Formula  Space group  Functional  Remark  Result
Sc4AsS4  I4/m  r2SCAN meta-GGA  -  cell volume 364.1 Å³; number of atoms in the cell 18
MoReNa2O6  R-3, no. 148  vdW-DF-cx  -  conventional cell volume (hexagonal axes, Z = 3) 346.1 Å³
SnMgSr2S5  Cmc21, no. 36  r2SCAN meta-GGA  -  unit-cell volume (36 atoms) 866.2 Å³
RbHf9N10  P-3m1  r2SCAN meta-GGA  -  cell volume V 248.2 Å³; number of atoms in the cell 20; volume per atom 12.41 Å³
Sn3CuO4  I4mm, no. 107  r2SCAN+D3(BJ)  not the ground state  unit cell volume 268.6 Å³; number of atoms in the cell 16; volume per atom 16.79 Å³
Nb6Ba3Si4O26  P31m, no. 157  r2SCANh  -  cell volume (Z = 1) 548.0 Å³
Nb7Ni  I4/mmm  DFT (PBEsol)  -  unit-cell volume (16 atoms) 266.6 Å³
WPt2Cu  P4/mmm  LAK  -  unit cell volume (4 atoms) 59.52 Å³
VBiBa2N4  P4mm, no. 99  DFT (PBEsol)  -  unit cell volume (Z = 1) 141.9 Å³; volume per atom 17.74 Å³
NbTaCu2O6  R3, no. 146  MACE-MPA-0 (machine-learned potential)  -  cell volume (hexagonal axes) 344.2 Å³; number of formula units Z 3
Y4Rh3Bi8  P-4m2  r2SCAN+rVV10  -  volume of the unit cell (Z = 1) 387.4 Å³
ZnAc2RaS5  I4/mcm, no. 140  r2SCAN+rVV10  -  unit-cell volume 934.2 Å³; number of formula units Z 4
AsTe3  Ia-3d, no. 230  r2SCAN+rVV10  -  volume of the unit cell (64 atoms) 1823 Å³
Ba3Sr6La6Al6Re4O35  Immm  HSE06 hybrid DFT  -  unit cell volume (Z = 2) 1529 Å³
LuHgIn  P-62m  r2SCAN meta-GGA  -  unit cell volume (9 atoms) 212.5 Å³; volume per atom 23.61 Å³
Sc2Ge  P-62m, no. 189  r2SCAN meta-GGA  -  cell volume V (Z = 3) 186.9 Å³
NbHfSr2O6  P4/mmm, no. 123  DFT-LDA  -  volume of the conventional unit cell 130.6 Å³; number of formula units Z 1
YIr2GeP  I4mm  PET-OMat-S (machine-learned potential)  -  cell volume (Z = 2) 168.7 Å³; volume per atom 16.87 Å³
Ag2Au4Ca  I4/mmm, no. 139  DFT (PBEsol)  -  unit-cell volume (Z = 2) 265.2 Å³
Co2LaGe2  I4/mmm, no. 139  DFT (PBEsol)  -  volume of the conventional unit cell (10 atoms) 164.9 Å³
MoTi5  P-1, no. 2  r2SCAN+SOC  -  cell volume 100.8 Å³; number of atoms in the cell 6
Ni3Pd4Co2  C2/m, no. 12  PET-OMat-S (machine-learned potential)  -  conventional cell volume 234.1 Å³; number of formula units Z 2
VAgRb2S4  Fddd, no. 70  DFT (PBE)  -  conventional cell volume (Z = 8) 1906 Å³
AgLa2O4  P21/c, no. 14  r2SCAN meta-GGA  -  volume of the unit cell (Z = 2) 217.4 Å³
FeZrCa2O6  Fm-3m, no. 225  MS-B86bl  doubtful  cell volume 480.5 Å³; number of atoms in the cell 40
Al4Nb2Y  I4/mmm, no. 139  r2SCAN meta-GGA  -  conventional cell volume (14 atoms) 259.4 Å³
RuCo3Ni2Si4  Pmm2, no. 25  r2SCAN meta-GGA  -  cell volume 118.5 Å³; number of formula units Z 1
HgO  R3m  revPBE  -  volume of the unit cell (hexagonal axes) 112.5 Å³; number of atoms in the cell 6; volume per atom 18.74 Å³
FeV  P4/mmm, no. 123  DFT (PBEsol)  -  unit-cell volume (Z = 1) 23.14 Å³
In2GaAsSb2  P3m1  mBEEF  -  volume of the unit cell (12 atoms) 370.9 Å³
La4YSn3  I4/mcm  PET-OMAD-S (machine-learned potential)  -  unit cell volume 949.0 Å³; number of atoms in the cell 32
Cd6TeSe5  Cm, no. 8  r2SCAN0  -  conventional cell volume 708.0 Å³; number of formula units Z 2